Formula & Symmetry & System & Functional & Isomer shift at Eu nuclei (EuF$_3$ standard) [mm/s] & Mössbauer quadrupole coupling of europium [mm/s] & V$_{zz}$(Eu) [×10²¹ V/m²] & Electric field gradient asymmetry η at the europium nucleus \\
\hline
Ca$_6$EuO(PO$_4$)$_4$ & R$\bar{3}$m, No. 166 & 151Eu Mössbauer spectroscopy & r2SCAN meta-GGA & -16.6 & 18.94 & 15.1 & 0.00 \\
Li$_6$Eu$_2$P$_5$ & I4/mmm, No. 139 & 151Eu Mössbauer spectroscopy & r2SCAN meta-GGA & -9.7 & 8.45 & 6.72 & 0.00 \\